Simulation summary

[r2SCAN+DMFT at 600 K with a fixed double counting] ZrTa3C4 [I4/mmm]: magnetic ions' share of the states at the poorer edge of the gap by DMFT, taken as 0 if there is no gap or a wide band sets it = 0.00 %, electronic heat capacity coefficient by DMFT = 5.6 mJ/(mol K²)
[PBEsol+DMFT at 600 K with a fixed double counting] Ti5Zn2Ga [I4/mmm]: magnetic ions' share of the states at the poorer edge of the gap by DMFT, taken as 0 if there is no gap or a wide band sets it = 0.00 %, electronic heat capacity coefficient by DMFT = 26.24 mJ/(mol K²)
[PBEsol+DMFT at 600 K with a fixed double counting] Ni11S24 [P2/m], double counting: fixed, kelvin: 600: magnetic ions' share of the states at the poorer edge of the gap by DMFT, taken as 0 if there is no gap or a wide band sets it = 0.00 %, electronic heat capacity coefficient by DMFT = 119 mJ/(mol K²)
[r2SCAN+DMFT at 600 K with a fixed double counting] Ti2CdC MAX phase: magnetic ions' share of the states at the poorer edge of the gap by DMFT, taken as 0 if there is no gap or a wide band sets it = 0.00 %, electronic heat capacity coefficient by DMFT = 4.56 mJ/(mol K²)
[PBEsol+DMFT at 600 K with a fixed double counting] Hf4Ni3As8 [P-4m2]: magnetic ions' share of the states at the poorer edge of the gap by DMFT, taken as 0 if there is no gap or a wide band sets it = 0.00 %, electronic heat capacity coefficient by DMFT = 9.4 mJ/(mol K²)
[r2SCAN+DMFT at 600 K with a fixed double counting] V4MnCo3 [Im-3m], double counting: fixed, bands: r2scan, kelvin: 600: magnetic ions' share of the states at the poorer edge of the gap by DMFT, taken as 0 if there is no gap or a wide band sets it = 0.00 %, electronic heat capacity coefficient by DMFT = 92.0 mJ/(mol K²)
[r2SCAN+DMFT at 600 K with a fixed double counting] Cr3B4 [Immm], double counting: fixed, bands: r2scan, kelvin: 600: magnetic ions' share of the states at the poorer edge of the gap by DMFT, taken as 0 if there is no gap or a wide band sets it = 0.00 %, electronic heat capacity coefficient by DMFT = 11.97 mJ/(mol K²)
[r2SCAN+DMFT at 600 K with a fixed double counting] Ti2ReAl [Cmcm], double counting: fixed, bands: r2scan, kelvin: 600: magnetic ions' share of the states at the poorer edge of the gap by DMFT, taken as 0 if there is no gap or a wide band sets it = 0.00 %, electronic heat capacity coefficient by DMFT = 2.0 mJ/(mol K²)
[r2SCAN+DMFT at 600 K with a fixed double counting] ZrMnOs [Imma]: magnetic ions' share of the states at the poorer edge of the gap by DMFT, taken as 0 if there is no gap or a wide band sets it = 0.00 %, electronic heat capacity coefficient by DMFT = 24.3 mJ/(mol K²)
[r2SCAN+DMFT at 600 K with a fixed double counting] ZrGa2-type TiAl2: magnetic ions' share of the states at the poorer edge of the gap by DMFT, taken as 0 if there is no gap or a wide band sets it = 0.00 %, electronic heat capacity coefficient by DMFT = 2.79 mJ/(mol K²)
[r2SCAN+DMFT at 600 K with a fixed double counting] ScVGe [I4/mmm], double counting: fixed, bands: r2scan, kelvin: 600: magnetic ions' share of the states at the poorer edge of the gap by DMFT, taken as 0 if there is no gap or a wide band sets it = 0.00 %, electronic heat capacity coefficient by DMFT = 9.6 mJ/(mol K²)
[r2SCAN+DMFT at 600 K with a fixed double counting] C15b CaMgNi4: magnetic ions' share of the states at the poorer edge of the gap by DMFT, taken as 0 if there is no gap or a wide band sets it = 0.00 %, electronic heat capacity coefficient by DMFT = 23.04 mJ/(mol K²)